We ran rigid-ion Morse (force field) on SnGe2SiO8 in C2/m and found that its volume of the unit cell is 233.5 Å³, its number of formula units Z is 2 and its volume per atom is 9.728 Å³.

We ran r²SCAN on tetragonal AgF$_4$La in P4/mmm and found that its unit cell volume (6 atoms) is 95.61 Å³ and its volume per atom is 15.93 Å³.

When YMn2B6 in Immm is calculated with r²SCAN, the unit cell volume is 163.8 Å³ and the number of atoms in the cell is 18.

When trigonal Co$_2$IrNi in P3m1 is calculated with PBEsol, the unit-cell volume (4 atoms) is 46.61 Å³.

We ran SevenNet-l3i5 (machine-learned potential) on trigonal Br$_2$ClNa$_3$ in P$\bar{3}$m1 and found that its unit-cell volume is 156.0 Å³, its number of formula units Z is 1 and its volume per atom is 26.01 Å³.

We ran r2SCAN+rVV10 on InErCs2Br6 in C2/c, No. 15 and found that its unit cell volume is 2962 Å³, its number of formula units Z is 8 and its volume per atom is 37.02 Å³.

When monoclinic O$_5$PbS$_2$ in P2$_1$/c is calculated with PBEsol, the unit-cell volume is 473.6 Å³, the number of formula units Z is 4 and the volume per atom is 14.80 Å³.

When cubic BiCdCu in F$\bar{4}$3m is calculated with PBEsol, the cell volume V is 264.2 Å³ and the number of formula units Z is 4.

We ran PBEsol+D3(BJ) on Ag3NbSe2Te2 in Fmm2 (remark: doubtful: it relaxed to a cell whose proportions differ from the given one's by over 8%) and found that its cell volume V (32 atoms) is 740.8 Å³.

We ran r2SCAN+rVV10 on orthorhombic Cu$_2$K$_2$Te$_5$ in Cmcm and found that its conventional cell volume is 1043 Å³ and its number of formula units Z is 4.

We ran r²SCAN on monoclinic As$_2$NaO$_7$Y in C2 and found that its volume of the unit cell is 316.8 Å³ and its number of formula units Z is 2.

When tetragonal AsCsMg in P4/nmm is calculated with r²SCAN, the unit cell volume is 186.3 Å³ and the number of atoms in the cell is 6.

When rhombohedral Mn$_3$O$_{18}$Te$_3$Y$_2$ in R32 is calculated with r2SCAN+rVV10, the volume of the unit cell (hexagonal axes) is 960.2 Å³ and the number of atoms in the cell is 78.

We ran r²SCAN on tetragonal Bi$_2$RuZr$_4$ in I4/mcm and found that its unit cell volume (28 atoms) is 677.3 Å³.

When tetragonal AuGeMg$_2$ in P4/mmm is calculated with r²SCAN, the cell volume V (4 atoms) is 73.08 Å³.

When MgAl2Se4 in I-42m is calculated with PBEsol, the volume of the conventional unit cell (14 atoms) is 346.2 Å³.

We ran r²SCAN on orthorhombic Au$_2$O$_5$Ru in Pnnm and found that its conventional cell volume (Z = 2) is 217.1 Å³ and its volume per atom is 13.57 Å³.

When hexagonal BSn$_3$Zr$_5$ in P6$_3$/mcm is calculated with PBEsol, the unit-cell volume (18 atoms) is 357.3 Å³ and the volume per atom is 19.85 Å³.

When monoclinic La$_2$O$_4$Sn in P2$_1$ is calculated with r2SCAN+rVV10, the unit cell volume is 244.0 Å³ and the number of atoms in the cell is 14.

When PbFCl-type FIPb is calculated with vdW-DF-cx, the unit cell volume is 155.7 Å³ and the number of formula units Z is 2.

We ran r²SCAN on C15b CaMgNi$_4$ and found that its unit cell volume (Z = 4) is 335.0 Å³ and its volume per atom is 13.96 Å³.

We ran SevenNet-0 (machine-learned potential) on orthorhombic AgW$_3$ in Cmmm and found that its unit cell volume is 128.8 Å³ and its number of atoms in the cell is 8.

We ran PBEsol on monoclinic Na$_2$O$_3$Zn$_2$ in P2$_1$/c and found that its unit-cell volume (14 atoms) is 178.7 Å³ and its volume per atom is 12.77 Å³.

When hexagonal GdIr$_4$Zn in P$\bar{6}$m2 is calculated with r²SCAN, the volume of the unit cell (Z = 1) is 102.2 Å³.

When monoclinic Ge$_5$Te$_6$ in C2/m is calculated with r²SCAN, the volume of the unit cell (22 atoms) is 606.1 Å³.

We ran r2SCAN+rVV10 on triclinic Br$_2$NiSe$_6$ in P$\bar{1}$ and found that its cell volume V (9 atoms) is 233.6 Å³.

When La7Ir2P6 in P-3m1 is calculated with PBEsol, the cell volume is 387.8 Å³ and the number of atoms in the cell is 15.

When monoclinic CN$_2$ORu$_4$ in P2/m is calculated with r²SCAN, the volume of the conventional unit cell is 80.91 Å³ and the number of formula units Z is 1.

When orthorhombic Cu$_3$Ru in Pmmm is calculated with PET-OMat-S (machine-learned potential), the cell volume (Z = 1) is 49.96 Å³.

We ran r2SCAN-L on trigonal Cl$_6$Rb$_2$Sn in P$\bar{3}$m1 and found that its cell volume is 253.4 Å³ and its number of formula units Z is 1.

We ran r²SCAN on monoclinic CrMn$_6$Mo$_2$Si$_3$ in C2/m and found that its volume of the conventional unit cell (24 atoms) is 275.8 Å³.

We ran r²SCAN on orthorhombic Al$_2$Cu$_4$La in Pnma and found that its unit cell volume (28 atoms) is 442.1 Å³ and its volume per atom is 15.79 Å³.